First-principles data

Cs2KAl3Bi3H3 (R3)
functional: r2SCANh
cell volume V (hexagonal axes, Z = 3): 1044 Å³

monoclinic La3 O7 V2 (C2/m)
functional: r²SCAN
unit cell volume: 630.2 Å³
number of formula units Z: 4

tetragonal Cu5 La4 Sb8 (P4mm)
functional: r²SCAN
cell volume V (Z = 1): 411.9 Å³

cubic LaFeO3 (Pm-3m)
functional: GGA-PBEsol
remark: doubtful
volume of the unit cell (Z = 1): 55.10 Å³